Computed values

| Formula | Space group | Theory | Result |
|---|---|---|---|
| trigonal GaSrPO | P3m1, #156 | TM | unit-cell volume 77.69 Å³; number of formula units Z 1 |
| monoclinic Gd$_{3}$AsS$_{5}$Cl$_{2}$ | Cc, #9 | r2SCAN meta-GGA | unit-cell volume (Z = 4) 1001 Å³ |
| orthorhombic In$_{2}$NSb | Pmc2$_{1}$, #26 | WC | unit-cell volume (Z = 2) 191.6 Å³ |
| orthorhombic TiMnMgO$_{4}$ | Imma, #74 | r2SCAN meta-GGA | unit-cell volume (Z = 4) 312.8 Å³ |
| ScCuSi | P-62m | r2SCAN meta-GGA | unit-cell volume 138.8 Å³; number of formula units Z 3 |
| tetragonal AlGa$_{2}$Sb$_{3}$ | I$\bar{4}$m2, #119 | r2SCAN meta-GGA | unit-cell volume 349.6 Å³; number of atoms in the cell 12 |
| LaSn6Ru3IrTe6 | R3 | r2SCAN meta-GGA | unit-cell volume (hexagonal axes, 51 atoms) 1257 Å³; volume per atom 24.64 Å³ |
| tetragonal Pd$_{12}$TiSb$_{3}$ | P4/mmm, #123 | r2SCAN meta-GGA | unit-cell volume (Z = 1) 254.1 Å³ |
| PdAg2 | I4/mmm | WC | unit-cell volume (6 atoms) 95.96 Å³ |
| rhombohedral ErNaSe$_{2}$ | R$\bar{3}$m, #166 | PET-OMat-S (machine-learned potential) | unit-cell volume (hexagonal axes) 307.2 Å³; number of formula units Z 3; volume per atom 25.60 Å³ |
| β-tellurium trioxide | - | r2SCAN+D3(BJ) | unit-cell volume (hexagonal axes, Z = 6) 273.2 Å³; volume per atom 11.38 Å³ |
| InBNAs | R3m | PET-MAD-S 1.6 (machine-learned potential) | unit-cell volume (hexagonal axes) 178.2 Å³; number of atoms in the cell 12 |
| Pd2LuSb | Fm-3m | GGA-PBEsol | unit-cell volume (16 atoms) 293.2 Å³ |
| B2 AlIr | - | HSEsol | unit-cell volume 26.16 Å³; number of formula units Z 1 |
| monoclinic MnFe$_{2}$P$_{3}$O$_{12}$ | Pm, #6 | r2SCAN+U | unit-cell volume (72 atoms) 823.7 Å³ |
| hexagonal B$_{2}$NAs | P$\bar{6}$m2, #187 | rev-vdW-DF2 | unit-cell volume (4 atoms) 53.70 Å³ |
| rock-salt lead selenide | Fm$\bar{3}$m, #225 | GGA-PBEsol | unit-cell volume (8 atoms) 237.6 Å³ |
| cubic MoCaSrBaO$_{6}$ | F$\bar{4}$3m, #216 | GGA-PBE | unit-cell volume (40 atoms) 591.0 Å³ |
| rhombohedral Pt$_{2}$RhRu$_{7}$ | R3m, #160 | r2SCAN meta-GGA | unit-cell volume (hexagonal axes, 30 atoms) 416.7 Å³; volume per atom 13.89 Å³ |
| rhombohedral KTlCl$_{2}$ | R$\bar{3}$m, #166 | WC | unit-cell volume (hexagonal axes) 370.0 Å³; number of formula units Z 3 |
| TiNi6Cd | P4/mmm | r2SCAN+rVV10 | unit-cell volume 94.55 Å³; number of atoms in the cell 8 |
| rhombohedral CdLi$_{4}$N$_{2}$ | R$\bar{3}$m, #166 | GGA-PBEsol | unit-cell volume (hexagonal axes, 21 atoms) 229.0 Å³; volume per atom 10.90 Å³ |
| Cu3Sc5S4 | R-3m | r2SCAN meta-GGA | unit-cell volume (hexagonal axes) 621.0 Å³; number of atoms in the cell 36 |
| γ-SnCu$_{3}$ | - | DFT-LDA | unit-cell volume (16 atoms) 214.6 Å³ |